Calculated properties

## amorphous Al78Ge17Si5 oxide
r2SCAN with HSE06's shift results
remark: a learned potential made the glass
calculated E_g (Tauc): 4.852 eV
real part of the refractive index at 633 nm: 1.698

## (Al2O3)0.379(Ta2O5)0.345(ZrO2)0.276 glass
r2SCAN with HSE06's shift results
remark: a learned potential made the glass
calculated E_g (Tauc): 4.874 eV
real part of the refractive index at 633 nm: 1.965

## Ge46Sb16Se38 glass (at.%)
r2SCAN with HSE06's shift results
remark: a learned potential made the glass; this method failed a lab check: Tauc gap, between like materials
calculated E_g (Tauc): 0.673 eV

## (Ta2O5)0.818(TiO2)0.182 glass
r2SCAN with HSE06's shift results
remark: a learned potential made the glass
calculated E_g (Tauc): 4.556 eV
real part of the refractive index at 633 nm: 2.130

## Ge12Si15Se73 glass (at.%)
r2SCAN with HSE06's shift results
remark: a learned potential made the glass; this method failed a lab check: Tauc gap, between like materials
calculated E_g (Tauc): 1.600 eV